{"formula": "HfCoAl2", "sg": "Cmcm", "case": "(001) surface, 6.6 Å film", "xc": "PBEsol+DMFT", "largest long-lived d-shell local moment in the paramagnetic state [μB]": 0.132, "largest instantaneous d-shell magnetic moment [μB]": 1.413, "quasiparticle mass enhancement": 1.117}
{"formula": "RhCo(100) surface", "sg": "I41/amd, No. 141", "case": "7.2 Å film", "xc": "PBEsol+DMFT", "largest long-lived d-shell local moment in the paramagnetic state [μB]": 1.376, "largest instantaneous d-shell magnetic moment [μB]": 1.837, "quasiparticle mass enhancement": 2.638}
{"formula": "rock-salt YN", "case": "substitutional Ru on the Y site, 25% Ru", "xc": "PBEsol+DMFT", "largest long-lived d-shell local moment in the paramagnetic state [μB]": 0.759, "largest instantaneous d-shell magnetic moment [μB]": 1.656}
{"formula": "2H-VSe2", "case": "neutral O interstitial, 24-atom cell", "xc": "PBEsol+DMFT", "largest long-lived d-shell local moment in the paramagnetic state [μB]": 0.822, "largest instantaneous d-shell magnetic moment [μB]": 1.947}
{"formula": "AlB2-type MnB2", "sg": "P6/mmm, No. 191", "case": "substitutional Ge on the Mn site, 1 in 8", "xc": "PBEsol+DMFT", "remark": "not the ground state", "largest long-lived d-shell local moment in the paramagnetic state [μB]": 2.699, "largest instantaneous d-shell magnetic moment [μB]": 3.116}
{"formula": "WFeRu6", "sg": "P4/mmm", "xc": "PBEsol+DMFT", "remark": "not the ground state", "largest long-lived d-shell local moment in the paramagnetic state [μB]": 1.164, "largest instantaneous d-shell magnetic moment [μB]": 2.157, "quasiparticle mass enhancement": 1.616}
{"formula": "BaMnPF", "sg": "P4/nmm, No. 129", "case": "neutral P self-interstitial, 32-atom cell", "xc": "PBEsol+DMFT", "largest long-lived d-shell local moment in the paramagnetic state [μB]": 2.335, "largest instantaneous d-shell magnetic moment [μB]": 2.882}
{"formula": "CaMnSb2(100) surface", "sg": "P4/nmm, No. 129", "case": "10.7 Å film", "xc": "PBEsol+DMFT", "remark": "not the ground state", "largest long-lived d-shell local moment in the paramagnetic state [μB]": 3.440, "largest instantaneous d-shell magnetic moment [μB]": 3.594}